Calculated properties

Task: estimate the DFT (r2SCAN) result for Nb6Mo5Cu (space group Immm).
Answer: energy above hull 53 meV/atom, cohesive energy 5.95 eV/atom, states at Fermi level 0.68 per eV per atom, unenhanced Sommerfeld coefficient 19.1 mJ/(mol K²) and density 9.25 g/cm³

Task: estimate the DFT (r2SCAN) result for HfCoZn (space group Cmcm, orthorhombic).
Answer: energy above hull 0.0 meV/atom, cohesive energy 4.49 eV/atom, states at Fermi level 0.46 per eV per atom, unenhanced Sommerfeld coefficient 3.21 mJ/(mol K²), density 11.32 g/cm³ and formation energy with spin-orbit coupling -0.313 eV/atom

Task: estimate the DFT (r2SCAN) result for DyMgIn (space group P-62m).
Answer: energy above hull 0.0 meV/atom, states at Fermi level 0.13 per eV per atom, unenhanced Sommerfeld coefficient 0.93 mJ/(mol K²) and density 6.63 g/cm³

Task: estimate the DFT (r2SCAN) result for ZrRh4Al3 (space group R-3m, rhombohedral).
Answer: energy above hull 38 meV/atom, cohesive energy 5.85 eV/atom, states at Fermi level 0.44 per eV per atom, unenhanced Sommerfeld coefficient 8.32 mJ/(mol K²) and density 8.40 g/cm³